At the r2SCAN meta-GGA level, CoInSn (space group Fddd) shows a shear modulus of 50.3 GPa, an E-modulus of 122 GPa, a Poisson ratio of 0.22, a density of 8.85 g/cm3, a bulk modulus of elasticity of 72.0 GPa and a universal elastic anisotropy index of 0.13.
At the r²SCAN+U level, delafossite CuCoO2 (spin polarization neglected) shows a shear modulus of 74.4 GPa and an E-modulus of 199 GPa.
In the lab, Cs2Hg3Sn2S8 (P-1) shows a density of 5.207 g/cm³ (triclinic, X-ray). According to r²SCAN+rVV10, Cs2Hg3Sn2S8 (space group P-1) has a shear modulus of 9.2 GPa, an E-modulus of 24.1 GPa, a Poisson ratio of 0.31, a density of 5.19 g/cm3, a bulk modulus of elasticity of 20.4 GPa and a universal elastic anisotropy index of 1.4.
According to r²SCAN+rVV10, NaTc12Br25 (space group P-1) has a shear modulus of 7.5 GPa, an E-modulus of 19.3 GPa, a Poisson ratio of 0.29, a density of 4.92 g/cm3, a bulk modulus of elasticity of 15.2 GPa and a universal elastic anisotropy index of 2.1.
According to r2SCAN meta-GGA, BaAg2Al3 (space group P6/mmm) has a shear modulus of 41 GPa and an E-modulus of 102 GPa.
According to r²SCAN+U, BaSr2Mn2Si4O14 (space group C2) has a shear modulus of 46.0 GPa, an E-modulus of 121 GPa, a Poisson ratio of 0.31, a density of 4.28 g/cm3, a bulk modulus of elasticity of 106 GPa and a universal elastic anisotropy index of 1.5.
According to r2SCAN meta-GGA, C14 LuTc2 has a shear modulus of 26.1 GPa, an E-modulus of 74.8 GPa, a Poisson ratio of 0.43, a density of 11.6 g/cm3, a bulk modulus of elasticity of 190 GPa and a universal elastic anisotropy index of 1.1.
According to r2SCAN meta-GGA, Y3FeAg (space group P2_1/m) has a shear modulus of 22.3 GPa, an E-modulus of 59.2 GPa, a Poisson ratio of 0.33, a density of 5.64 g/cm3, a bulk modulus of elasticity of 56.5 GPa and a universal elastic anisotropy index of 0.60.
According to r2SCAN meta-GGA, Ba3Sn4Bi (space group I4/mcm) has a shear modulus of 16.4 GPa, an E-modulus of 41.6 GPa, a Poisson ratio of 0.27, a density of 6.27 g/cm3, a bulk modulus of elasticity of 29.6 GPa and a universal elastic anisotropy index of 1.8.
When ZrSi2 (C49, Cmcm) is measured, the density is 4.91 g/cm³ (calculated from X-ray cell). When ZrSi2 (Cmcm) is measured, the Young's modulus is 268 GPa (293 K) and the Poisson's ratio is 0.22. At the r2SCAN meta-GGA level, ZrSi2 (space group Cmmm) shows a shear modulus of 97.8 GPa, an E-modulus of 234 GPa, a Poisson ratio of 0.20, a density of 4.81 g/cm3, a bulk modulus of elasticity of 128 GPa and a universal elastic anisotropy index of 0.28.
At the r2SCAN meta-GGA level, Pt4AuZn5 (space group P4/mmm) shows a shear modulus of 57.4 GPa, an E-modulus of 156 GPa, a Poisson ratio of 0.35, a density of 15 g/cm3, a bulk modulus of elasticity of 178 GPa and a universal elastic anisotropy index of 0.53.
According to r2SCAN meta-GGA, TmPt2Cu (space group P4/mmm) has a shear modulus of 69 GPa and an E-modulus of 181 GPa.
In the lab, CrAs (B31 (MnP type), Pnma) shows a density of 6.81 g/cm³. At the r2SCAN meta-GGA level, chromium monoarsenide (CrAs) (space group P6_3/mmc) shows a shear modulus of 67.6 GPa, an E-modulus of 166 GPa, a Poisson ratio of 0.23, a density of 6.31 g/cm3, a bulk modulus of elasticity of 103 GPa and a universal elastic anisotropy index of 0.57.
At the r²SCAN+U level, Fe2MoO6 (space group P6_3/m) shows a shear modulus of 30 GPa and an E-modulus of 80 GPa.
At the r2SCAN meta-GGA level, Ta7V6 (space group R-3m) shows a shear modulus of 51.4 GPa, an E-modulus of 142 GPa, a Poisson ratio of 0.39, a density of 12.6 g/cm3, a bulk modulus of elasticity of 208 GPa and a universal elastic anisotropy index of 0.03.
At the r²SCAN+rVV10 level, Cu3VSeS3 (space group Cmc2_1) shows a shear modulus of 28 GPa and an E-modulus of 70 GPa.
At the r2SCAN meta-GGA level, Au5Si (space group P1) shows a shear modulus of 24.5 GPa, an E-modulus of 68.1 GPa, a Poisson ratio of 0.39, a density of 15.1 g/cm3, a bulk modulus of elasticity of 98.9 GPa and a universal elastic anisotropy index of 1.2.
According to r2SCAN meta-GGA, CaCuZn3 (space group Cmcm) has a shear modulus of 17.7 GPa, an E-modulus of 48.8 GPa, a Poisson ratio of 0.38, a density of 5.56 g/cm3, a bulk modulus of elasticity of 63.7 GPa and a universal elastic anisotropy index of 2.0.
At the r2SCAN meta-GGA level, Ge5Si11 (space group P1) shows a shear modulus of 65.3 GPa, an E-modulus of 158 GPa, a Poisson ratio of 0.21, a density of 3.34 g/cm3, a bulk modulus of elasticity of 89.2 GPa and a universal elastic anisotropy index of 0.25.
At the r2SCAN meta-GGA level, La4O3N (space group Cmmm) shows a shear modulus of 67.4 GPa, an E-modulus of 173 GPa, a Poisson ratio of 0.28, a density of 7.36 g/cm3, a bulk modulus of elasticity of 133 GPa and a universal elastic anisotropy index of 0.27.
According to r2SCAN meta-GGA, Ba3SrSn2 (space group Ibam) has a shear modulus of 11.6 GPa, an E-modulus of 29.2 GPa, a Poisson ratio of 0.25, a density of 4.59 g/cm3, a bulk modulus of elasticity of 18.8 GPa and a universal elastic anisotropy index of 0.44.
According to r2SCAN meta-GGA, Be2TeSe (space group R3m) has a shear modulus of 48 GPa and an E-modulus of 116 GPa.
At the r2SCAN meta-GGA level, ScTaCoRu (space group P4mm) shows a shear modulus of 88.9 GPa, an E-modulus of 226 GPa, a Poisson ratio of 0.27, a density of 10.3 g/cm3, a bulk modulus of elasticity of 164 GPa and a universal elastic anisotropy index of 0.08.
According to r2SCAN meta-GGA, Sr3GeO5 (space group P-43m) has a shear modulus of 34.2 GPa, an E-modulus of 91.0 GPa, a Poisson ratio of 0.33, a density of 4.63 g/cm3, a bulk modulus of elasticity of 90.1 GPa and a universal elastic anisotropy index of 0.94.
According to r2SCAN meta-GGA, Ta3Be16C10 (space group P4/mmm) has a shear modulus of 211 GPa and an E-modulus of 485 GPa.
According to r2SCAN meta-GGA, YRh2Ga2 (space group I4/mmm) has a shear modulus of 46.3 GPa, an E-modulus of 124 GPa, a Poisson ratio of 0.34, a density of 8.18 g/cm3, a bulk modulus of elasticity of 130 GPa and a universal elastic anisotropy index of 0.39.
At the r²SCAN+rVV10 level, Ba2MgS3 (space group Pnma) shows a shear modulus of 27.2 GPa, an E-modulus of 68.7 GPa, a Poisson ratio of 0.26, a density of 3.99 g/cm3, a bulk modulus of elasticity of 47.6 GPa and a universal elastic anisotropy index of 0.13.
Experimentally, PuOBr (P4/nmm) has a density of 9.07 g/cm³ (tetragonal, PbFCl type). According to r2SCAN meta-GGA, PuOBr (space group P4/nmm) has a shear modulus of 22.4 GPa, an E-modulus of 53.5 GPa, a Poisson ratio of 0.19, a density of 8.57 g/cm3, a bulk modulus of elasticity of 14.7 GPa and a universal elastic anisotropy index of 5.8.
According to r2SCAN meta-GGA, GeNb2O6 (space group R3) has a shear modulus of 46.3 GPa, an E-modulus of 112 GPa, a Poisson ratio of 0.21, a density of 4.79 g/cm3, a bulk modulus of elasticity of 61.6 GPa and a universal elastic anisotropy index of 0.46.
According to r2SCAN meta-GGA, BaBe5P4 (space group I-4) has a shear modulus of 56 GPa and an E-modulus of 138 GPa.
According to r2SCAN meta-GGA, lithium monoarsenide (LiAs) (space group P2_1/c) has a shear modulus of 20 GPa and an E-modulus of 49 GPa.
According to r2SCAN meta-GGA, Sc8Ni3 (space group C2/m) has a shear modulus of 31.7 GPa, an E-modulus of 83.7 GPa, a Poisson ratio of 0.32, a density of 4.15 g/cm3, a bulk modulus of elasticity of 77.5 GPa and a universal elastic anisotropy index of 0.56.